Simulation summary

formula & symmetry & method & inverse screening length μ [Å⁻¹] \\
\hline
CdMg$_{4}$O$_{5}$ & #12 & a fit to the RPA's screening (on r2SCAN's bands) & 1.45 \\
GeS & Cmc21 & a fit to the RPA's screening (on r2SCAN's bands) & 1.25 \\
In$_{2}$CdGeN$_{4}$ & #31 & a fit to the RPA's screening (on r2SCAN's bands) & 1.34 \\
BeAl2GeN4 & I-4 & a fit to the RPA's screening (on r2SCAN's bands) & 1.43 \\
In$_{2}$ZnGeN$_{4}$ & #121 & a fit to the RPA's screening (on r2SCAN's bands) & 1.36 \\
Ga$_{4}$CdAs$_{4}$S & #160 & a fit to the RPA's screening (on r2SCAN's bands) & 1.20 \\
Ta$_{2}$MgN$_{4}$ & #63 & a fit to the RPA's screening (on r2SCAN's bands) & 1.42 \\
Cs24Pr8ScSb15O48 & P3m1 & a fit to the RPA's screening (on r2SCAN's bands) & 1.24 \\
La$_{4}$O$_{4}$SeS$_{2}$ & #38 & a fit to the RPA's screening (on r2SCAN's bands) & 1.31 \\